DFT results

Formula; Symmetry; measured; Functional; Result
K2SiCl6; Fm-3m, No. 225; -; r2SCAN+rVV10; "distance to the convex hull 24 meV per atom; E_coh 3.44 eV/atom; ρ_calc 2.44 g/cm3"
Ba3In2MoO9; P-3m1; -; r²SCAN; "distance to the convex hull 8 meV per atom; E_coh 5.34 eV/atom; ρ_calc 6.77 g/cm3"
NaLi2RhH6; P-3m1; -; r²SCAN; "distance to the convex hull 31 meV per atom; E_coh 2.79 eV/atom; ρ_calc 2.09 g/cm3"
Ba4BiPO; I4mm, No. 107; -; r2SCAN+rVV10; "distance to the convex hull 2 meV per atom; E_coh 4.27 eV/atom; ρ_calc 5.53 g/cm3; energy of formation including the spin-orbit interaction -1.717 eV/atom"
chalcostibite CuSbS2; Pnma; density = 4.95 g/cm³ (chalcostibite), formation enthalpy = -119 kJ/mol (298 K, EMF); r2SCAN+rVV10; "distance to the convex hull 2 meV per atom; E_coh 3.60 eV/atom; ρ_calc 5.04 g/cm3; energy of formation including the spin-orbit interaction -0.322 eV/atom"
rubidium manganese sulfide Rb3MnS3; P21/c, No. 14; -; r2SCAN+rVV10; "distance to the convex hull 24 meV per atom; E_coh 3.42 eV/atom; ρ_calc 3.24 g/cm3"
K2InNpO6; Fm-3m; -; r²SCAN; "distance to the convex hull 36 meV per atom; E_coh 4.88 eV/atom; ρ_calc 6.01 g/cm3; energy of formation including the spin-orbit interaction -2.373 eV/atom"
LiSO3Br; C2/m, No. 12; -; r2SCAN+rVV10; "distance to the convex hull 23 meV per atom; E_coh 3.95 eV/atom; ρ_calc 2.72 g/cm3"